First-principles data

Formula; Method; Remark; Valence band offset of the film with respect to the substrate [eV]; Conduction band offset of the film with respect to the substrate [eV]
cubic GaSb (110) on an orthorhombic LaOS (201) substrate; r2SCAN+rVV10 with HSE06 band edges; -; 1.39; -0.508
tetragonal K2HgO2 (001) on a rhombohedral Sr3P2O8 (0001) substrate; r2SCAN+rVV10 with HSE06 band edges; -; 0.624; -3.62
tetragonal CuAlTe2 (103) on a tetragonal AgAlSe2 (103) substrate, lattice match 3; hybrid DFT (HSE06); not checked against measurements; 1.05; 0.85
C2/m As2Te3(201) on Fddd Sc2S3(001); r2SCAN+rVV10 with HSE06 band edges; -; 0.62; -0.65